Compound & Symmetry & Functional & Width of hyperbolic range [eV] & Mean interband ε2 from 800 to 2500 nm \\
\hline
monoclinic Sc$_{6}$P$_{2}$TeSe$_{3}$ & C2/m, No. 12 & DFT-r2SCAN & 0.00 & 23 \\
rhombohedral Ca$_{2}$YRh$_{9}$ & R$\bar{3}$m, No. 166 & DFT-r2SCAN & 0.00 & 60 \\
hexagonal YbCuPb & P6$_{3}$/mmc, No. 194 & DFT-r2SCAN & 0.00 & 27 \\
Zn2Ga3 & C2/m & DFT-r2SCAN & 0.00 & 71 \\
tetragonal Y$_{5}$PtGa$_{2}$ & I4/mcm, No. 140 & DFT-r2SCAN & 0.00 & 37 \\
Sr₂IrAuAl₄ & Amm2, orthorhombic & DFT-r2SCAN & 0.00 & 30 \\
Zr3Pd2CuAl3 & P-62m & DFT-r2SCAN & 0.00 & 39 \\
Sr3Pd2Sn7 & Cmmm & DFT-r2SCAN & 0.00 & 35 \\
orthorhombic SrCa$_{2}$Pd & Cmcm, No. 63 & DFT-r2SCAN & 0.00 & 35 \\
hexagonal LaNiCu & P$\bar{6}$m2, No. 187 & DFT-r2SCAN & 0.00 & 35 \\
tetragonal CaY$_{2}$Cu$_{3}$ & P4/mmm, No. 123 & DFT-r2SCAN & 0.00 & 26 \\
Mg5In4Al & P4/mmm & DFT-r2SCAN & 0.00 & 36 \\
monoclinic La$_{2}$Ru$_{2}$Al$_{3}$ & C2/m, No. 12 & DFT-r2SCAN & 0.00 & 39 \\
Ca3Zn4In2 & C2/m & DFT-r2SCAN & 0.00 & 34 \\
orthorhombic YFe$_{5}$B$_{2}$ & Immm, No. 71 & DFT-r2SCAN & 0.00 & 37 \\
tetragonal Sr$_{2}$Ag$_{4}$ZnSn$_{3}$ & P$\bar{4}$m2, No. 115 & DFT-r2SCAN & 0.00 & 32 \\
monoclinic Ca$_{3}$Y$_{4}$S$_{8}$ & C2/m, No. 12 & DFT-r2SCAN & 0.00 & 0.89 \\
monoclinic Ag$_{8}$Sn$_{3}$ & C2/m, No. 12 & DFT-r2SCAN & 0.00 & 48 \\
hexagonal ScPd$_{3}$Ga$_{2}$ & P6$_{3}$/mmc, No. 194 & DFT-r2SCAN & 0.00 & 36 \\
orthorhombic Co$_{3}$Ga & Pmmn, No. 59 & DFT-r2SCAN & 0.00 & 42 \\
orthorhombic Y$_{4}$Ni$_{3}$Sn & Pmm2, No. 25 & DFT-r2SCAN & 0.00 & 34 \\
Li3Au3In2 & R3m & DFT-r2SCAN & 0.00 & 44 \\
BaCa2Pd & Cmcm & DFT-r2SCAN & 0.00 & 31 \\
Th6AsSe2S3 & C2/m & DFT-r2SCAN & 0.00 & 34 \\
Ti4C3Sb & P63/mmc & DFT-r2SCAN & 0.00 & 36 \\
hexagonal Nb$_{4}$C$_{3}$P & P6$_{3}$/mmc, No. 194 & DFT-r2SCAN & 0.00 & 43 \\
La4Ge5Si2 & P2/m & DFT-r2SCAN & 0.00 & 38 \\
orthorhombic Ca$_{6}$PtZn$_{5}$ & Cmmm, No. 65 & DFT-r2SCAN & 0.00 & 16 \\
monoclinic Mg$_{3}$Ag$_{6}$Ga$_{2}$ & C2/m, No. 12 & DFT-r2SCAN & 0.00 & 51 \\
VCr5Ge2 & P-4m2 & DFT-r2SCAN & 0.00 & 39 \\
tetragonal Y$_{2}$PdGa & P4/mmm, No. 123 & DFT-r2SCAN & 0.00 & 35 \\
CuGa5 & Cmmm & DFT-r2SCAN & 0.00 & 66 \\